Simulation summary

GaAl3Sr4Si4H4 in P3m1, #156 by PBEsol (remark: doubtful: the gap is so narrow that the bands may be inverted) => electron effective mass 0.29 m_e
HfSiC2 in P3m1, #156 by GLLB-SC => electron effective mass 0.41 m_e
GaTlF6 in R-3, #148 by r2SCAN => electron effective mass 0.59 m_e
ZnTeO4 in P2/c, #13 by PBEsol => electron effective mass 0.22 m_e
MoWS2Se2 in P3m1, #156, uniaxial [11-20] strain of -1% by LDA (remark: doubtful) => electron effective mass 0.50 m_e
CdBaF4 in P4/mmm, #123 by GLLB-SC => electron effective mass 0.65 m_e
rhombohedral sodium azide by LDA => electron effective mass 1.51 m_e
Li8SiO6 in Cm by r2SCAN => electron effective mass 0.64 m_e
c-boron nitride, -1% equibiaxial strain in (001) by BLYP => electron effective mass 0.40 m_e
rock-salt caesium bromide in Fm-3m, #225 by LDA => electron effective mass 0.34 m_e
Ba2TiSnO6 in Amm2, +2.4% uniaxial strain along [100], other dimensions held by PBEsol => electron effective mass 0.37 m_e
half-Heusler NiTiGe by PBEsol => electron effective mass 0.88 m_e